Computed values

r2SCAN gives RhAl3 (P63/mmc) a volume per atom of 15.2 Å3/atom.

r2SCAN with HSE06 band edges predicts that a C_N center in wurtzite-derived cadmium germanium nitride (Wyckoff 4a, (x, y, z) = (0.11, 0.16, 0.42), μ_i fixed by the compound's decomposition products) has a ΔH_f (E_F = E_VBM + E_g/2) of 3.06 eV.

r2SCAN+U+rVV10 predicts that the francium silver molybdenum chloride Fr2AgMoCl6 (Fm-3m, cubic) has a magnitude of the Mo spin magnetic moment with spin-orbit coupling of 2.17 Bohr magnetons.

r2SCAN and r2SCAN+rVV10 gives Ge2SSe3 (Cm, monoclinic) a RI for light linearly polarised in the direction θ = 14° (from z), φ = 180° (from x) of 2.067, a RI for light linearly polarised in the direction θ = 76° (from z), φ = 0° (from x) of 2.216 and a n (E ∥ b) of 2.649.

r2SCAN predicts that CaGeHNi (P4/nmm, tetragonal) has an E_f of -0.57 eV per atom.

r2SCAN with HSE06 band edges predicts that a C_O center in monoclinic yttrium oxide (C2/m, monoclinic) (on the 2a site, fractional coordinates 0, 0, 0) has an emission bandwidth at 300 K for hole capture by a center of charge -1 of 0.58 eV.

r2SCAN gives the (1 0 1) facet of gadolinium palladium silicide GdPd2Si (Pnma, orthorhombic) (top layer Gd, then Gd and Pd2Si) an azimuthally averaged tensile surface stress of 1.0 N/m.

HSE12s predicts that the zirconium vanadium tungsten nitride ZrV2WN2 (I-4m2, tetragonal) (remark: doubtful: it includes the strain energy of another functional's geometry) has a relative energy E_rel (reference: P4mm ordering) of -99.17 meV/atom.

r2SCAN gives the magnesium palladium oxide Mg2Pd3O8 (C2/m, monoclinic) (at a temperature of 300 K) a phonon frequency at which cumulative κ_lat reaches 50% of the total of 75 cm^-1 and a phonon frequency at which cumulative κ_lat reaches 90% of the total of 180 cm^-1.

HSE06 gives KNa2ScBr6 (R3) a calculated energy gap of 4.82 eV.

r2SCAN+U predicts that CuNiAuO4 (Imma) has a μ_0M_s of 0.29 T and a spin polarization at the Fermi level of 58 %.

r2SCAN predicts that Mg5HgO6 (C2/m) has a lowest q = 0 optical phonon frequency ν_opt (minus sign if imaginary) of 110.7 cm^-1.

r2SCAN+rVV10 with HSE06 band edges gives copper-site erbium in Cu₂Al₂Te₃Se (C2) (remark: further charges may be stable) a no-phonon line energy for electron trapping by the defect in charge state +2 of 1.03 eV, a Franck-Condon shift d_FC for capture of an electron by a center of charge +2 of 0.42 eV, a ⟨ħω⟩ (e⁻ capture, initial q = +2) of 20 meV, a lower-bound estimate of the Huang–Rhys parameter S for electron trapping in charge state +2 of 21.3, a classical electron capture barrier for charge state +2 of 0.22 eV and a peak emission energy E_em for electron capture at charge +2 (if radiative) of 0.61 eV.

PBEsol predicts that Ag2CuFeO8P2 (P-4, tetragonal) (uniaxial [001] strain of -1.5%) has a net magnetization of 0.36 μB/atom.

HSE06 predicts that the copper nickel chromium oxide CuNiCrO4 (Imma, orthorhombic) has a calculated band gap in one spin channel of 4.22 eV.

r2SCAN predicts that the Y-Zr-Zn compound Y5ZrZn4 (P4/mmm, tetragonal) has a C11 of 91.4 GPa, a C12 of 46.1 GPa, a C13 of 49.6 GPa, a C33 of 85.0 GPa, a C44 of 46.7 GPa and a C66 of 43.7 GPa.

r2SCAN gives AuCs2F8I (Immm, orthorhombic) a principal EFG component V_zz at the Cs site of 4.50 ×10²¹ V/m², an EFG asymmetry (Cs) of 0.71, a magnitude of the Cs quadrupole coupling constant of 0.373 MHz, a highest ν_NQR(Cs) of 0.076 MHz, a principal EFG component V_zz at the I site of -234 ×10²¹ V/m² and an EFG asymmetry (I) of 0.01.

r2SCAN+rVV10 predicts that the Ta2C(10-10)/Nb2C(100) interface has a work of separation (WoS) of 7.81 J/m2, a shortest distance across the interface of 2.19 Å and a work function of the film minus that of the substrate of 0.364 eV.

PBEsol gives HfV2C2 (R-3m) an elastic modulus C33 of 425.3 GPa, an elastic modulus C44 of 83.38 GPa, a Poisson's ratio (Voigt–Reuss–Hill average) of 0.277, a longitudinal acoustic velocity (polycrystalline average) of 6.551 km s⁻¹, a transverse elastic wave velocity in the polycrystal of 3.638 km s⁻¹ and a Debye temperature from elastic wave velocities of 536.6 K.

PBEsol gives the Zr-V-Cr compound ZrV5Cr2 (I4/mmm, tetragonal) a density of states N(E) averaged over approximately E_F ± 0.2 eV of 1.577 states/eV per atom, a polycrystalline Young's modulus (Hill) of 54.22 GPa, an elastic modulus C11 of 282.6 GPa, an elastic modulus C12 of 141.4 GPa, an elastic modulus C13 of 136.6 GPa and an elastic modulus C33 of 272.0 GPa.

r2SCAN gives AsCdGaS (R3m, rhombohedral) a NLO coefficient d_powder of 43.5 pm/V, a maximum SHG coefficient d for parallel pump and harmonic polarizations of 61.2 pm/V and a nonlinear optical Miller delta δ_M of 0.106 pm/V.

HSE06, with r2SCAN's spin-orbit correction gives cristobalite-like germanium diselenide (I-42d, tetragonal) (wavelength: 980, thickness: 1500, diameter: 30, bias: 3, gap: HSE06, bands: hse06) a calculated photodiode band gap of 2.31 eV.

r2SCAN+rVV10 with HSE06 band edges gives the YOF(0001)/hexagonal BN(0001) interface a VBM of the film relative to the substrate of -0.86 eV and a CBM of the film relative to the substrate of 0.28 eV.

r2SCAN+rVV10 gives the potassium lead protactinium sulfide KPbPaS4 (Imma, orthorhombic) a c-axis hole effective mass of 0.92 m₀, an effective hole mass parallel to b of 1.1 m₀ and a m_h* along a of 1.9 m₀.